DFT results

When CaMgS2 (space group #166) is calculated with r2SCAN, the lowest zone-center optical phonon frequency (negative if imaginary) is 172.8 cm⁻¹, the orientation-averaged linear thermal expansion coefficient α_L(300 K) is 14.16 ppm/K, the in-plane (⊥ c) coefficient of linear thermal expansion at 300 K is 14.51 ppm/K, the c-axis coefficient of thermal expansion (CTE) at 300 K is 13.45 ppm/K, the average Grüneisen parameter at 300 K is 1.596 and the heat capacity at 300 K under constant pressure is 92.80 J/(mol K).

We ran r2SCAN on Sr2SeTe (space group R-3m) and found that its lowest zone-center optical phonon frequency (negative if imaginary) is 96.00 cm⁻¹, its orientation-averaged linear thermal expansion coefficient α_L(300 K) is 14.51 ppm/K, its in-plane (⊥ c) coefficient of linear thermal expansion at 300 K is 15.00 ppm/K, its c-axis coefficient of thermal expansion (CTE) at 300 K is 13.53 ppm/K, its average Grüneisen parameter at 300 K is 1.450 and its heat capacity at 300 K under constant pressure is 99.36 J/(mol K).

When ordered YAs0.75Sb0.25 (space group #65) is calculated with PET-OMAD-S (machine-learned potential), the lowest zone-center optical phonon frequency (negative if imaginary) is 78.72 cm⁻¹, the orientation-averaged linear thermal expansion coefficient α_L(300 K) is 11.70 ppm/K, the average Grüneisen parameter at 300 K is 1.595, the heat capacity at 300 K under constant pressure is 48.62 J/(mol K) and the entropy at 298.15 K is 71.44 J/(mol K).

We ran PET-OMAD-S (machine-learned potential) on VRuRhPt (space group Pmmm) and found that its lowest zone-center optical phonon frequency (negative if imaginary) is 87.30 cm⁻¹, its orientation-averaged linear thermal expansion coefficient α_L(300 K) is 8.458 ppm/K, its average Grüneisen parameter at 300 K is 2.436, its heat capacity at 300 K under constant pressure is 95.44 J/(mol K) and its entropy at 298.15 K is 124.24 J/(mol K).